Simulation summary

At the DFT-r2SCAN level, La2CoCu3Ge4 in P-4m2 shows a bare plasma frequency ω_pl of 3.11 eV, a Fermi velocity v_F (rms) of 4.11 ×10⁵ m/s, a ρλ of 23.1 ×10⁻¹⁶ Ω m², a smallest principal plasma frequency of 2.73 eV, a largest intraband plasma frequency of 3.28 eV and a ρλ product along the best axis of 21.6 ×10⁻¹⁶ Ω m². At the DFT-r2SCAN level, ZrPtZn in Cmcm shows a bare plasma frequency ω_pl of 4.26 eV, a Fermi velocity v_F (rms) of 4.65 ×10⁵ m/s, a ρλ of 13.9 ×10⁻¹⁶ Ω m², a smallest principal plasma frequency of 4.11 eV, a largest intraband plasma frequency of 4.47 eV and a ρλ product along the best axis of 13.3 ×10⁻¹⁶ Ω m². At the DFT-r2SCAN level, HfZrMnRu in P4mm shows a bare plasma frequency ω_pl of 4.65 eV, a Fermi velocity v_F (rms) of 4.44 ×10⁵ m/s, a ρλ of 10.9 ×10⁻¹⁶ Ω m², a smallest principal plasma frequency of 4.59 eV, a largest intraband plasma frequency of 4.78 eV and a ρλ product along the best axis of 10.3 ×10⁻¹⁶ Ω m². According to DFT-r2SCAN, Pd2AgGa8 in C2/m has a bare plasma frequency ω_pl of 5.13 eV, a Fermi velocity v_F (rms) of 8.41 ×10⁵ m/s, a ρλ of 16.7 ×10⁻¹⁶ Ω m², a smallest principal plasma frequency of 4.47 eV, a largest intraband plasma frequency of 5.72 eV and a ρλ product along the best axis of 13.9 ×10⁻¹⁶ Ω m². According to DFT-r2SCAN, CrSbSe₂ in R3̄m has a bare plasma frequency ω_pl of 4.43 eV, a Fermi velocity v_F (rms) of 10.3 ×10⁵ m/s, a ρλ of 25.9 ×10⁻¹⁶ Ω m², a smallest principal plasma frequency of 1.40 eV, a largest intraband plasma frequency of 5.34 eV and a ρλ product along the best axis of 17.9 ×10⁻¹⁶ Ω m². At the DFT-r2SCAN level, TiCrAg in P4/nmm shows a bare plasma frequency ω_pl of 2.56 eV, a Fermi velocity v_F (rms) of 3.78 ×10⁵ m/s, a ρλ of 33.2 ×10⁻¹⁶ Ω m², a smallest principal plasma frequency of 1.45 eV, a largest intraband plasma frequency of 2.97 eV and a ρλ product along the best axis of 27.1 ×10⁻¹⁶ Ω m². According to DFT-r2SCAN, V₂Co₃Pt in Cmmm has a bare plasma frequency ω_pl of 2.81 eV, a Fermi velocity v_F (rms) of 2.38 ×10⁵ m/s, a ρλ of 15.8 ×10⁻¹⁶ Ω m², a smallest principal plasma frequency of 2.29 eV, a largest intraband plasma frequency of 3.56 eV and a ρλ product along the best axis of 10.0 ×10⁻¹⁶ Ω m². At the DFT-r2SCAN level, Sr2Ag3In4Ge in P-4m2 shows a bare plasma frequency ω_pl of 4.70 eV, a Fermi velocity v_F (rms) of 7.13 ×10⁵ m/s, a ρλ of 16.9 ×10⁻¹⁶ Ω m², a smallest principal plasma frequency of 3.35 eV, a largest intraband plasma frequency of 5.25 eV and a ρλ product along the best axis of 13.7 ×10⁻¹⁶ Ω m². According to DFT-r2SCAN, Mg₂PdCuGe₂ in Ibam has a bare plasma frequency ω_pl of 5.30 eV, a Fermi velocity v_F (rms) of 7.03 ×10⁵ m/s, a ρλ of 12.8 ×10⁻¹⁶ Ω m², a smallest principal plasma frequency of 4.89 eV, a largest intraband plasma frequency of 5.59 eV and a ρλ product along the best axis of 11.6 ×10⁻¹⁶ Ω m². According to DFT-r2SCAN, CaFe₂B₆ in Immm has a bare plasma frequency ω_pl of 1.75 eV, a Fermi velocity v_F (rms) of 2.44 ×10⁵ m/s, a ρλ of 42.4 ×10⁻¹⁶ Ω m², a smallest principal plasma frequency of 1.71 eV, a largest intraband plasma frequency of 1.80 eV and a ρλ product along the best axis of 40.9 ×10⁻¹⁶ Ω m². At the DFT-r2SCAN level, VMnFe4 in P2/c shows a bare plasma frequency ω_pl of 3.60 eV, a Fermi velocity v_F (rms) of 3.08 ×10⁵ m/s, a ρλ of 13.5 ×10⁻¹⁶ Ω m², a smallest principal plasma frequency of 2.68 eV, a largest intraband plasma frequency of 4.80 eV and a ρλ product along the best axis of 8.11 ×10⁻¹⁶ Ω m². According to DFT-r2SCAN, Sr2PdAl3 in R-3m has a bare plasma frequency ω_pl of 4.75 eV, a Fermi velocity v_F (rms) of 6.16 ×10⁵ m/s, a ρλ of 14.4 ×10⁻¹⁶ Ω m², a smallest principal plasma frequency of 4.43 eV, a largest intraband plasma frequency of 4.90 eV and a ρλ product along the best axis of 13.7 ×10⁻¹⁶ Ω m². At the DFT-r2SCAN level, Ti₃NiIr₂GaAl₂ in Amm2 shows a bare plasma frequency ω_pl of 1.39 eV, a Fermi velocity v_F (rms) of 2.54 ×10⁵ m/s, a ρλ of 66.2 ×10⁻¹⁶ Ω m², a smallest principal plasma frequency of 0.82 eV, a largest intraband plasma frequency of 2.10 eV and a ρλ product along the best axis of 30.4 ×10⁻¹⁶ Ω m². At the DFT-r2SCAN level, LaCoNiSi2 in I-4m2 shows a bare plasma frequency ω_pl of 4.53 eV, a Fermi velocity v_F (rms) of 5.34 ×10⁵ m/s, a ρλ of 13.6 ×10⁻¹⁶ Ω m², a smallest principal plasma frequency of 4.05 eV, a largest intraband plasma frequency of 5.36 eV and a ρλ product along the best axis of 9.87 ×10⁻¹⁶ Ω m². According to DFT-r2SCAN, Ru2TiGe in P4/mmm has a bare plasma frequency ω_pl of 1.25 eV, a Fermi velocity v_F (rms) of 4.33 ×10⁵ m/s, a ρλ of 152 ×10⁻¹⁶ Ω m², a smallest principal plasma frequency of 1.15 eV, a largest intraband plasma frequency of 1.30 eV and a ρλ product along the best axis of 149 ×10⁻¹⁶ Ω m². At the DFT-r2SCAN level, antiperovskite Lu₃AlC in Pm3̄m shows a bare plasma frequency ω_pl of 1.11 eV, a Fermi velocity v_F (rms) of 3.40 ×10⁵ m/s and a ρλ of 143 ×10⁻¹⁶ Ω m². At the DFT-r2SCAN level, Sr₃In₇Ga₂ in Cmmm shows a bare plasma frequency ω_pl of 4.19 eV, a Fermi velocity v_F (rms) of 6.67 ×10⁵ m/s, a ρλ of 20.0 ×10⁻¹⁶ Ω m², a smallest principal plasma frequency of 3.29 eV, a largest intraband plasma frequency of 4.59 eV and a ρλ product along the best axis of 16.5 ×10⁻¹⁶ Ω m². At the DFT-r2SCAN level, Ca3Y2Mg4 in P-3m1 shows a bare plasma frequency ω_pl of 2.95 eV, a Fermi velocity v_F (rms) of 3.36 ×10⁵ m/s, a ρλ of 20.5 ×10⁻¹⁶ Ω m², a smallest principal plasma frequency of 2.83 eV, a largest intraband plasma frequency of 3.00 eV and a ρλ product along the best axis of 20.0 ×10⁻¹⁶ Ω m². At the DFT-r2SCAN level, La₆FeAl₂ in P6̄2m shows a bare plasma frequency ω_pl of 1.50 eV, a Fermi velocity v_F (rms) of 2.00 ×10⁵ m/s, a ρλ of 47.9 ×10⁻¹⁶ Ω m², a smallest principal plasma frequency of 1.24 eV, a largest intraband plasma frequency of 1.93 eV and a ρλ product along the best axis of 33.2 ×10⁻¹⁶ Ω m². At the DFT-r2SCAN level, AgScTe₂O₈ in Cmmm shows a bare plasma frequency ω_pl of 0.35 eV, a Fermi velocity v_F (rms) of 1.46 ×10⁵ m/s, a ρλ of 765 ×10⁻¹⁶ Ω m², a smallest principal plasma frequency of 0.25 eV, a largest intraband plasma frequency of 0.40 eV and a ρλ product along the best axis of 566 ×10⁻¹⁶ Ω m². According to DFT-r2SCAN, TiCoNiRh in Pmmm has a bare plasma frequency ω_pl of 4.31 eV, a Fermi velocity v_F (rms) of 4.22 ×10⁵ m/s, a ρλ of 12.0 ×10⁻¹⁶ Ω m², a smallest principal plasma frequency of 4.02 eV, a largest intraband plasma frequency of 4.50 eV and a ρλ product along the best axis of 11.3 ×10⁻¹⁶ Ω m². According to DFT-r2SCAN, Ti₄NiAu in P4/mmm has a bare plasma frequency ω_pl of 3.14 eV, a Fermi velocity v_F (rms) of 3.04 ×10⁵ m/s, a ρλ of 16.6 ×10⁻¹⁶ Ω m², a smallest principal plasma frequency of 2.96 eV, a largest intraband plasma frequency of 3.23 eV and a ρλ product along the best axis of 16.1 ×10⁻¹⁶ Ω m². According to DFT-r2SCAN, Cu₄SnSb in F4̄3m has a bare plasma frequency ω_pl of 7.15 eV, a Fermi velocity v_F (rms) of 10.0 ×10⁵ m/s and a ρλ of 10.5 ×10⁻¹⁶ Ω m². At the DFT-r2SCAN level, Sr₃CuAg₂ in Pnma shows a bare plasma frequency ω_pl of 2.17 eV, a Fermi velocity v_F (rms) of 3.35 ×10⁵ m/s, a ρλ of 38.0 ×10⁻¹⁶ Ω m², a smallest principal plasma frequency of 1.60 eV, a largest intraband plasma frequency of 3.00 eV and a ρλ product along the best axis of 21.9 ×10⁻¹⁶ Ω m².